Simulation summary

Sc2AgSi2 (P4/mbm) / r2SCAN+rVV10 / plasma frequency anisotropy ωp,mid/ωp,max along the principal axes 1 / solar-weighted absorptance of a planar surface 49 % / visible light transmission (VLT) at 10 nm film thickness 28 % / plasmonic quality factor −ε1/ε2 at 633 nm 0.00 / R at 633 nm 47 % / absolute reflectance anisotropy between polarizations at 633 nm 17 points
TiW3 (Fm-3m) / r2SCAN meta-GGA / plasma frequency anisotropy ωp,mid/ωp,max along the principal axes 1 / solar-weighted absorptance of a planar surface 36 % / visible light transmission (VLT) at 200 nm film thickness 0.00 % / plasmonic quality factor −ε1/ε2 at 555 nm 0.00 / R at 555 nm 54 % / absolute reflectance anisotropy between polarizations at 555 nm 0 points
Sc4GeS2 (R-3m) / r2SCAN+rVV10 / plasma frequency anisotropy ωp,mid/ωp,max along the principal axes 1 / solar-weighted absorptance of a planar surface 52 % / visible light transmission (VLT) at 10 nm film thickness 37 % / plasmonic quality factor −ε1/ε2 at 633 nm 0.05 / R at 633 nm 50 % / absolute reflectance anisotropy between polarizations at 633 nm 5 points
Hf3InO (Cmcm) / r2SCAN meta-GGA / plasma frequency anisotropy ωp,mid/ωp,max along the principal axes 0.62 / solar-weighted absorptance of a planar surface 46 % / visible light transmission (VLT) at 200 nm film thickness 0.00 % / plasmonic quality factor −ε1/ε2 at 555 nm 0.00 / R at 555 nm 47 % / absolute reflectance anisotropy between polarizations at 555 nm 7 points
Nb5Se4 (I4/m) / r2SCAN meta-GGA / plasma frequency anisotropy ωp,mid/ωp,max along the principal axes 0.76 / solar-weighted absorptance of a planar surface 44 % / visible light transmission (VLT) at 10 nm film thickness 26 % / plasmonic quality factor −ε1/ε2 at 633 nm 0.00 / R at 633 nm 53 % / absolute reflectance anisotropy between polarizations at 633 nm 7 points